Computed values

CoMn3Sc2 [#63] by r²SCAN -> energy above the convex hull 33 meV atom⁻¹, E_coh 3.90 eV/atom, total density of states (TDOS) at E_F 0.65 per eV per atom, Sommerfeld parameter γ from the bare DOS at E_F 9.18 mJ/(mol K²), ρ 5.54 g/cm^3
CuHf2Ir [#123] by r²SCAN -> energy above the convex hull 62 meV atom⁻¹, E_coh 6.54 eV/atom, total density of states (TDOS) at E_F 0.70 per eV per atom, Sommerfeld parameter γ from the bare DOS at E_F 6.56 mJ/(mol K²), ρ 14.89 g/cm^3, formation enthalpy with spin-orbit coupling -0.609 eV/atom
C3Nb4Sb3Ti2 [#15] by r²SCAN -> energy above the convex hull 30 meV atom⁻¹, E_coh 6.06 eV/atom, total density of states (TDOS) at E_F 0.32 per eV per atom, Sommerfeld parameter γ from the bare DOS at E_F 9.0 mJ/(mol K²), ρ 7.68 g/cm^3, formation enthalpy with spin-orbit coupling -0.600 eV/atom
Ir2PtV [#123] by r²SCAN -> energy above the convex hull 56 meV atom⁻¹, E_coh 6.64 eV/atom, total density of states (TDOS) at E_F 0.68 per eV per atom, Sommerfeld parameter γ from the bare DOS at E_F 6.40 mJ/(mol K²), ρ 18.57 g/cm^3, formation enthalpy with spin-orbit coupling -0.483 eV/atom
Ge3Pt4SiTi4 [#215] by PET-OMAD-S (machine-learned potential) -> orientation-averaged linear thermal expansion coefficient α_L(300 K) 7.524 ppm/°C, Grüneisen parameter at room temperature 1.634, isobaric heat capacity at room temperature 277.9 J/(mol K), 298.15 K entropy 358.1 J/(mol K)
CoCrTi2 [#123] by r²SCAN -> energy above the convex hull 31 meV atom⁻¹, E_coh 4.57 eV/atom, total density of states (TDOS) at E_F 0.52 per eV per atom, Sommerfeld parameter γ from the bare DOS at E_F 4.96 mJ/(mol K²), ρ 6.23 g/cm^3
NaSn4Se5 [I4/m] by r²SCAN+rVV10, harmonic, at constant volume -> harmonic phonon specific heat C_ph at 298 K using the r2SCAN functional 244 J/(mol K)
AsSn3Te2 [#139] by r²SCAN+rVV10 -> energy above the convex hull 63 meV atom⁻¹, E_coh 3.24 eV/atom, total density of states (TDOS) at E_F 0.49 per eV per atom, Sommerfeld parameter γ from the bare DOS at E_F 6.96 mJ/(mol K²), ρ 6.59 g/cm^3, formation enthalpy with spin-orbit coupling -0.149 eV/atom
Ge6NiY2 [#65] by r²SCAN -> energy above the convex hull 58 meV atom⁻¹, E_coh 4.53 eV/atom, total density of states (TDOS) at E_F 0.31 per eV per atom, Sommerfeld parameter γ from the bare DOS at E_F 6.57 mJ/(mol K²), ρ 6.45 g/cm^3
GaNb2Zn3 [#166] by r²SCAN -> energy above the convex hull 3 meV atom⁻¹, E_coh 3.66 eV/atom, total density of states (TDOS) at E_F 0.48 per eV per atom, Sommerfeld parameter γ from the bare DOS at E_F 6.72 mJ/(mol K²), ρ 8.41 g/cm^3
Mg5Zn3 [#139] by r²SCAN -> energy above the convex hull 58 meV atom⁻¹, E_coh 1.66 eV/atom, total density of states (TDOS) at E_F 0.31 per eV per atom, Sommerfeld parameter γ from the bare DOS at E_F 5.84 mJ/(mol K²), ρ 3.54 g/cm^3
HfPd8 [#139] by PBEsol+DMFT -> γ 14.274 mJ/(mol K²)